First-principles data

[DFT (r2SCAN)] ZrSnO4 in Cmmm: mean polar LO phonon energy = 78 meV
[DFT (r2SCAN)] calcium erbium sulfide in Pnma: mean polar LO phonon energy = 39 meV
[r2SCAN+rVV10 and r2SCAN] RhSiTe3 in R-3: mean polar LO phonon energy = 17 meV
[r2SCAN+rVV10 and r2SCAN] Ba2GaSbO in P21/m: mean polar LO phonon energy = 22 meV